Calculated properties

crystal & space group & functional & result \\
\hline
Cr2MnCo & F-43m & r2SCAN & site-projected magnetic moment of Mn 3.25 μ_B; site-projected magnetic moment of Co 1.25 μ_B \\
PuCu2Ra2S5 & C2/m & r²SCAN+rVV10 & site-projected magnetic moment of Cu -0.09 μ_B; site-projected magnetic moment of Pu 4.17 μ_B \\
C30H26CuN4O4 & P-1 & r²SCAN+rVV10 & site-projected magnetic moment of Cu 0.66 μ_B \\
Eu6RuO12 & R-3 & r2SCAN & site-projected magnetic moment of Eu 5.90 μ_B; site-projected magnetic moment of Ru 1.57 μ_B \\
GeV4Se4S4 & F-43m & r2SCAN & site-projected magnetic moment of V 1.69 μ_B; site-projected magnetic moment of Se -0.12 μ_B; site-projected magnetic moment of S -0.06 μ_B \\
CsEuS2O8 & P-3 & r2SCAN & site-projected magnetic moment of Eu 5.98 μ_B \\
PdNiTl2Cl6 & Fm-3m & r²SCAN+U & site-projected magnetic moment of Ni 1.52 μ_B; site-projected magnetic moment of Pd -1.13 μ_B; site-projected magnetic moment of Cl -0.05 μ_B \\
FeCu6O8 & Fm-3m & r²SCAN+U & site-projected magnetic moment of Fe 4.07 μ_B \\
YLi8O6 & R-3 & r2SCAN & site-projected magnetic moment of O 0.15 μ_B \\
CoFe7 & Im-3m & r2SCAN & site-projected magnetic moment of Co 1.93 μ_B \\
SrBa3As3 & P213 & r²SCAN+rVV10 & site-projected magnetic moment of As 0.04 μ_B \\
C6H9GdO9 & P21 & r²SCAN+rVV10 & site-projected magnetic moment of Gd 6.89 μ_B \\